DFT results

| Compound | Space group | System | Functional | Remark | Result |
|---|---|---|---|---|---|
| Zr3TaC2N2 | R-3m | -1% biaxial strain in the (0001) plane | r2SCAN meta-GGA | - | atomic volume 11.9 Å^3/atom |
| P21/c LaTaO4(100) on P42/mnm SnO2(100) | - | - | r2SCAN+rVV10 with HSE06 band edges | - | valence-band edge of LaTaO₄ above that of SnO₂ -0.551 eV; conduction-band edge of LaTaO₄ above that of SnO₂ 1.60 eV |
| KAlTe2 | I4/mcm | at 300 K | r2SCAN+rVV10 | - | median group velocity v_g of the heat carriers in the direction of maximum thermal conductivity 1.5 km/s; κ-weighted median phonon lifetime for transport along the most conductive direction 8.4 ps |
| Ca₃Zn₂Ga₄ | C2/m, no. 12 | - | r2SCAN meta-GGA | - | principal component of the electric field gradient at the zinc site 6.10 ×10²¹ V/m²; EFG asymmetry (Zn) 0.22; absolute value of eQV_zz/h at the zinc nucleus 18.0 MHz; Zn NQR frequency ν_NQR (highest line) 5.35 MHz |
| Ba₄In₂Te₂S₅ | P4/mbm, no. 127 | In 3d5/2 XPS peak | HSE06 hybrid DFT | - | binding energy below the valence band edge 441.15 eV |
| ScCoPdIn | P4/nmm, no. 129 | - | r2SCAN meta-GGA | - | atomic volume 16.4 Å^3/atom |
| C2A (Ca₂Al₂O₅) | Fmmm, no. 69 | F_O center, 8f site at (0.25, 0.25, 0.25), most favorable growth conditions for the defect | r2SCAN with HSE06 band edges | further charges may be stable | energy of defect formation with the Fermi level at the gap centre -0.15 eV |
| PaFeAsN | P4/nmm, no. 129 | - | r2SCAN meta-GGA | - | ε′(633 nm) 0.04; ε_2 at 633 nm 17 |